rhombohedral Zn₂P₂Se₆ in R3̄, #148, mobile electrons by HSE06 + spin-orbit coupling → Seebeck coefficient at 300 K and a carrier concentration of 1e+18 cm⁻³ -312 μV/K, Seebeck coefficient at 300 K and a carrier concentration of 1e+19 cm⁻³ -135 μV/K, Seebeck coefficient at 300 K and a carrier concentration of 1e+20 cm⁻³ -37 μV/K
amorphous Y-Ta-O (cation ratio Y:Ta = 87:13) by r2SCAN (remark: a learned potential made the glass) → ε_s 18.674